Computed values

Q: What does r2SCAN+rVV10 shifted to the HSE06 gap give for NbFr₂Br₄Cl₂ (I4/mmm, #139)?
A: The static refractive index n(0) is 1.91, the optical dielectric constant is 3.63, the n at 589 nm is 1.97, the long-wavelength refractive-index anisotropy is 0.008, the Δn at 589 nm is 0.034 and the direct absorption onset at α = 1 μm⁻¹ is 1.77 eV.

Q: What does r2SCAN+rVV10 shifted to the HSE06 gap give for NbAsF₁₀ (P-1, #2)?
A: The static refractive index n(0) is 1.50, the optical dielectric constant is 2.25, the n at 589 nm is 1.51, the long-wavelength refractive-index anisotropy is 0.038, the Δn at 589 nm is 0.040 and the Abbe number is 66.

Q: What does r2SCAN+rVV10 shifted to the HSE06 gap give for CuK₅O₂Se (P4/mmm, #123)?
A: The static refractive index n(0) is 1.75, the optical dielectric constant is 3.05, the n at 589 nm is 1.81, the long-wavelength refractive-index anisotropy is 0.029, the Δn at 589 nm is 0.038 and the direct absorption onset at α = 1 μm⁻¹ is 3.05 eV.

Q: What does r2SCAN shifted to the HSE06 gap + SOC give for HgCaBaSb₂ (Cmc2₁, #36)?
A: The static refractive index n(0) is 3.58, the optical dielectric constant is 12.8, the n at 589 nm is 4.65, the long-wavelength refractive-index anisotropy is 0.090, the Δn at 589 nm is 0.318 and the direct absorption onset at α = 1 μm⁻¹ is 0.70 eV.

Task: estimate the r2SCAN+U shifted to the HSE06 gap result for MnCd₂Cs₃F₉ (P-3m1, #164).
Answer: static refractive index n(0) 1.58, optical dielectric constant 2.50, n at 589 nm 1.59, long-wavelength refractive-index anisotropy 0.000, Δn at 589 nm 0.000 and Abbe number 63

Q: What does r2SCAN shifted to the HSE06 gap give for BeOsSi (I4mm, #107)?
A: The static refractive index n(0) is 3.66, the optical dielectric constant is 13.4, the n at 589 nm is 4.00, the long-wavelength refractive-index anisotropy is 0.106, the Δn at 589 nm is 0.090 and the direct absorption onset at α = 1 μm⁻¹ is 2.60 eV.

Task: estimate the r2SCAN shifted to the HSE06 gap result for RhNaF₆ (C2/m, #12).
Answer: static refractive index n(0) 1.70, optical dielectric constant 2.90, n at 589 nm 2.02, long-wavelength refractive-index anisotropy 0.035, Δn at 589 nm 0.917 and direct absorption onset at α = 1 μm⁻¹ 1.95 eV

Q: What does r2SCAN shifted to the HSE06 gap give for Ba₂BiCmO₆ (P2₁/c, #14)?
A: The static refractive index n(0) is 2.20, the optical dielectric constant is 4.85, the n at 589 nm is 2.38, the long-wavelength refractive-index anisotropy is 0.032, the Δn at 589 nm is 0.041 and the direct absorption onset at α = 1 μm⁻¹ is 2.64 eV.

Q: What does r2SCAN shifted to the HSE06 gap give for NaZnB₃H₁₂ (P2₁/c, #14)?
A: The static refractive index n(0) is 1.58, the optical dielectric constant is 2.50, the n at 589 nm is 1.60, the long-wavelength refractive-index anisotropy is 0.047, the Δn at 589 nm is 0.050 and the Abbe number is 46.

Q: What does r2SCAN shifted to the HSE06 gap give for Ba₂H₂BrCl (P4mm, #99)?
A: The static refractive index n(0) is 1.86, the optical dielectric constant is 3.47, the n at 589 nm is 1.90, the long-wavelength refractive-index anisotropy is 0.007, the Δn at 589 nm is 0.006 and the Abbe number is 30.

Task: estimate the r2SCAN+rVV10 shifted to the HSE06 gap result for ordered Mg₀.₅Cd₀.₂₅Zn₀.₂₅Se (I-42m, #121).
Answer: static refractive index n(0) 2.27, optical dielectric constant 5.16, n at 589 nm 2.41, long-wavelength refractive-index anisotropy 0.016, Δn at 589 nm 0.023 and direct absorption onset at α = 1 μm⁻¹ 2.74 eV

Task: estimate the r2SCAN+rVV10 shifted to the HSE06 gap result for C₆H₁₈N₄O₄ (P2₁/c, #14).
Answer: static refractive index n(0) 1.57, optical dielectric constant 2.45, n at 589 nm 1.58, long-wavelength refractive-index anisotropy 0.077, Δn at 589 nm 0.081 and Abbe number 61